Simulation summary

- ramsdellite TiO2 (Pnma): SCAN+rVV10 conventional cell volume (12 atoms) 134.9 Å³
- Zn5Zr (Cmmm): DFT-PBEsol conventional cell volume 183.9 Å³, number of formula units Z 2
- MoInO4F (C2/m): vdW-DF3-opt2 conventional cell volume (28 atoms) 469.2 Å³, volume per atom 16.76 Å³
- CsC9 (C2/m): DFT (r2SCAN) conventional cell volume (80 atoms) 1146 Å³
- cubic AlP: DFT-PBE conventional cell volume 166.9 Å³, number of formula units Z 4
- YBO3 (R-3c): DFT (r2SCAN) conventional cell volume (hexagonal axes, 30 atoms) 356.4 Å³
- Bi2Tl3Pd15 (P4/mmm): DFT (r2SCAN) conventional cell volume (Z = 1) 336.0 Å³
- AlCu5O4 (R-3m): DFT (r2SCAN) conventional cell volume (hexagonal axes) 2738 Å³, number of atoms in the cell 240
- SnGe4Pb7 (P3m1): DFT (r2SCAN) conventional cell volume 343.0 Å³, number of atoms in the cell 12
- BiTiSe2 (P-6m2): DFT (LDA) conventional cell volume 91.29 Å³, number of atoms in the cell 4
- WIr2O6 (P4_2/mnm): r2SCAN+U conventional cell volume 197.5 Å³, number of formula units Z 2, volume per atom 10.97 Å³
- NbTi3C2N2 (R3m): DFT-PBEsol conventional cell volume (hexagonal axes) 237.8 Å³, number of atoms in the cell 24
- Pb3BiZr4La4 (I4mm): DFT (r2SCAN) conventional cell volume (24 atoms) 718.4 Å³
- Ca3Sc2O7 (I4/mmm): LAK conventional cell volume 335.0 Å³, number of formula units Z 2
- Zn7Cu (Fm-3m): BEEF-vdW conventional cell volume (Z = 4) 480.9 Å³
- FeRbCl3 (Amm2): r2SCAN+rVV10 conventional cell volume 487.2 Å³, number of formula units Z 4
- Pd4WV (P4/mmm): DFT-PBEsol conventional cell volume 86.08 Å³, number of formula units Z 1
- InGaBi2O6 (P-6m2): DFT-PBE conventional cell volume 151.2 Å³, number of formula units Z 1, volume per atom 15.12 Å³
- K3PaV2O8 (C2/m): DFT (r2SCAN) conventional cell volume (Z = 2) 464.5 Å³
- NbSnF7 (P2_1/m): DFT (r2SCAN) conventional cell volume 248.0 Å³, number of formula units Z 2
- Ti4RuRh (P4/mmm): DFT (r2SCAN) conventional cell volume 91.29 Å³, number of formula units Z 1
- Y3AsSe2 (C2/m): HSE12s conventional cell volume (12 atoms) 287.5 Å³
- NiFeTa3 (Cmme): EAM (force field) conventional cell volume 601.0 Å³, number of atoms in the cell 40
- Sr2Ag3In (Cm): DFT-PBEsol conventional cell volume 306.6 Å³, number of formula units Z 2